| Crystal | Space group | Theory | Result |
|---|---|---|---|
| HgZnSeTe | R3m | DFT (LDA) | unit cell volume (hexagonal axes) 328.9 Å³; number of atoms in the cell 12; volume per atom 27.41 Å³ |
| Ba₂BiTaO₆ | R3̄ | DFT (LDA) | unit cell volume (hexagonal axes, Z = 3) 454.7 Å³ |
| CdAs | Pbca | DFT (LDA) | unit cell volume 365.8 Å³; number of atoms in the cell 16 |
| beryllium tungstate | I4₁/amd | r²SCAN+U | unit cell volume 215.8 Å³; number of formula units Z 4 |
| zinc-blende indium bismuthide | - | MACE-MPA-0 (machine-learned potential) | unit cell volume 313.6 Å³; number of formula units Z 4; volume per atom 39.20 Å³ |
| YInGa₂N₄ | R3m | DFT-PBEsol | unit cell volume (hexagonal axes) 274.7 Å³; number of formula units Z 3 |
| aluminum phosphide | P6̄m2 | DFT-PBEsol | unit cell volume 32.93 Å³; number of atoms in the cell 2 |
| Tl₂ZrB₆O₁₂ | R3̄ | r²SCAN+rVV10 | unit cell volume (hexagonal axes) 772.4 Å³; number of formula units Z 3; volume per atom 12.26 Å³ |